Calculated properties

At the DFT (r2SCAN) level, YCoGa in Pnma, no. 62 shows a unit cell volume of 218.3 Å³ and a number of atoms in the cell of 12.
According to HSE03, uranium arsenide (UAs) in Pm-3m, no. 221 has a unit cell volume (2 atoms) of 43.95 Å³ and a volume per atom of 21.97 Å³.
According to CHGNet 0.3.0 (machine-learned potential), L12 Ni$_3$Fe has a unit cell volume of 43.70 Å³ and a number of atoms in the cell of 4.
At the PET-OMat-S (machine-learned potential) level, Zr$_3$PtNi$_2$Zn$_3$ in P-62m, no. 189 shows a cell volume V of 147.3 Å³, a number of formula units Z of 1 and a volume per atom of 16.37 Å³.
According to SevenNet-l3i5 (machine-learned potential), Pt$_2$Pd$_2$GeSi in Cm, no. 8 (remark: doubtful) has a cell volume of 392.6 Å³, a number of atoms in the cell of 24 and a volume per atom of 16.36 Å³.
According to hybrid DFT (HSE06), Sr$_4$As$_2$BrI in R-3m, no. 166 has a unit cell volume (hexagonal axes) of 837.2 Å³, a number of atoms in the cell of 24 and a volume per atom of 34.88 Å³.
At the PBEsol+D3(BJ) level, AgInSTe in I212121 shows a conventional cell volume of 437.9 Å³ and a number of atoms in the cell of 16.
According to DFT (PBE), Sn5C4Ge in R3m has a conventional cell volume (hexagonal axes) of 584.6 Å³ and a number of atoms in the cell of 30.
At the DFT (r2SCAN) level, Mg2ZnN2 in P3m1 shows a cell volume V of 56.65 Å³, a number of atoms in the cell of 5 and a volume per atom of 11.33 Å³.
At the DFT (r2SCAN) level, Pd$_6$Zn$_5$Si in Immm, no. 71 shows a unit cell volume of 333.4 Å³ and a number of atoms in the cell of 24.
At the r2SCAN+D4+SOC level, Rb$_3$K$_2$CuAs$_2$ in R-3m, no. 166 shows a unit cell volume (hexagonal axes) of 776.0 Å³, a number of atoms in the cell of 24 and a volume per atom of 32.33 Å³.
At the SevenNet-l3i5 (machine-learned potential) level, CaFe2S4 in I4/m shows a unit cell volume of 266.4 Å³ and a number of atoms in the cell of 14.
At the r2SCAN+rVV10 level, NaCa$_2$GaCl$_6$ in R3, no. 146 shows a volume of the conventional unit cell (hexagonal axes, 30 atoms) of 809.4 Å³ and a volume per atom of 26.98 Å³.
According to DFT (r2SCAN), CdHg$_2$Zn$_2$Se$_5$ in R3m, no. 160 has a conventional cell volume (hexagonal axes) of 1599 Å³ and a number of formula units Z of 6.
According to r2SCANh, Cs2Sb in Pnma has a unit cell volume of 1185 Å³, a number of formula units Z of 8 and a volume per atom of 49.36 Å³.
At the DFT (r2SCAN) level, Mg$_2$HgZnS$_4$ in Cm, no. 8 shows a volume of the conventional unit cell of 360.9 Å³ and a number of formula units Z of 2.
According to MACE-MPA-0+D3(BJ) (machine-learned potential), CdI2-type hafnium diselenide has a volume of the unit cell of 71.74 Å³ and a number of formula units Z of 1.
At the AM05 level, Ta$_2$Mn in I4/mmm, no. 139 shows a unit cell volume of 90.81 Å³ and a number of atoms in the cell of 6.
According to DFT (r2SCAN), Pt$_2$ZrSi in Cmcm, no. 63 has a volume of the conventional unit cell of 257.6 Å³ and a number of atoms in the cell of 16.
At the DFT (PBEsol) level, NaCuC$_2$ in P4/mmm, no. 123 shows a cell volume of 67.95 Å³, a number of atoms in the cell of 4 and a volume per atom of 16.99 Å³.
At the r2SCAN+rVV10 level, RbYGeO4 in Pnma shows a cell volume V of 504.8 Å³ and a number of atoms in the cell of 28.
According to DFT (r2SCAN), TiZrNiSi$_3$ in Amm2, no. 38 has a volume of the conventional unit cell of 181.8 Å³ and a number of formula units Z of 2.
At the DFT (r2SCAN) level, Tl$_2$CrPuS$_4$ in P2/m, no. 10 shows a volume of the unit cell (Z = 1) of 192.7 Å³.
According to DFT (r2SCAN), double perovskite LiLa$_2$NbO$_6$ has a unit cell volume (Z = 2) of 258.0 Å³ and a volume per atom of 12.90 Å³.
According to r2SCAN+U, NaCu$_3$F$_7$ in C2/c, no. 15 has a unit cell volume of 521.0 Å³ and a number of formula units Z of 4.
At the DFT (r2SCAN) level, titanium dioxide (TiO$_2$) in P6$_2$22, no. 180 shows a unit cell volume (Z = 3) of 178.1 Å³ and a volume per atom of 19.79 Å³.
At the vdW-DF3-opt1 level, Cs3LaSc2S6 in Cm shows a cell volume V of 650.9 Å³ and a number of atoms in the cell of 24.
At the DFT (LDA) level, wurtzite cadmium telluride in P6$_3$mc, no. 186 shows a unit cell volume (4 atoms) of 130.0 Å³.
According to PET-OMat-S (machine-learned potential), Zn$_2$GeS$_4$ in I-42m, no. 121 has a cell volume V of 307.9 Å³, a number of formula units Z of 2 and a volume per atom of 22.00 Å³.
At the PBE0 level, yttrium chloride (YCl$_3$) in C2/m, no. 12 shows a unit cell volume (Z = 4) of 567.8 Å³.
According to DFT (PBEsol), In2AlSb3 in I-4m2 has a cell volume of 393.0 Å³ and a number of formula units Z of 2.
According to DFT (r2SCAN), LiBe$_2$(BO$_3$)F$_2$ in P2$_1$, no. 4 has a unit cell volume (18 atoms) of 187.4 Å³ and a volume per atom of 10.41 Å³.